Calculated properties

1. InNbO4 in Pnc2: r2SCAN+D3(BJ) cell volume V (Z = 2) 144.6 Å³, volume per atom 12.05 Å³
2. CoPtGeSi in Pm: PET-OMat-S (machine-learned potential) cell volume V 115.1 Å³, number of atoms in the cell 8, volume per atom 14.38 Å³
3. Hg4S2SeTe in Cm: DFT (PBEsol) cell volume V 456.8 Å³, number of atoms in the cell 16
4. Mg2Ti2Se5 in P1: r2SCAN+rVV10 cell volume V 1110 Å³, number of atoms in the cell 54
5. SrFeO3 in C2221: r2SCAN+U cell volume V 483.2 Å³, number of formula units Z 8, volume per atom 12.08 Å³
6. VIr2Rh in P4/mmm: DFT-LDA cell volume V 53.11 Å³, number of atoms in the cell 4, volume per atom 13.28 Å³
7. Y2CuAl in P4/mmm: DFT (PBEsol) cell volume V (4 atoms) 85.79 Å³
8. AgCu2GaS4 in Pmn21: PET-OMAD-S (machine-learned potential) cell volume V (Z = 2) 300.1 Å³, volume per atom 18.76 Å³
9. Ga2AlNP2 in Imm2: DFT (PBE) cell volume V 206.4 Å³, number of formula units Z 2, volume per atom 17.20 Å³
10. Pd2CuSn in P4/mmm: DFT (PBEsol) cell volume V 60.27 Å³, number of formula units Z 1
11. Mg6GeO8 in Fm-3m: MACE-MPA-0 (machine-learned potential) cell volume V 611.9 Å³, number of atoms in the cell 60, volume per atom 10.20 Å³
12. Y3Ag2Ge4 in C2/m: r2SCAN meta-GGA cell volume V (Z = 2) 382.0 Å³
13. CaMgS2 in R-3m: r2SCAN+rVV10 cell volume V (hexagonal axes) 240.7 Å³, number of atoms in the cell 12
14. Sc2PtP in Amm2: r2SCAN meta-GGA cell volume V (8 atoms) 144.8 Å³, volume per atom 18.10 Å³
15. AgPdCrF6 in F-43m: r2SCAN+U cell volume V 527.0 Å³, number of formula units Z 4
16. In4NP2Bi in Pmm2: PET-OMAD-S (machine-learned potential) cell volume V 200.1 Å³, number of atoms in the cell 8, volume per atom 25.02 Å³